Calculated properties

With GGA-PBEsol, we obtain for Ag3Rh3Ir6Al4 (space group Cm) a mean density of states in a window of roughly ±0.4 eV centred on E_F of 0.860 states/eV per atom.